Simulation summary

SevenNet-0+D3(BJ) (machine-learned potential) predicts that C5H10F6N2O4S2 [P21/c] has a cell volume of 1210 Å³ and a number of atoms in the cell of 116.